Formula, Symmetry, Functional, D(E_F) with spin-orbit interaction [per eV per atom], Atomization energy per atom with SOC [eV/atom]
monoclinic Fe2IrPt8, C2/m, r2SCAN, 0.88, 5.30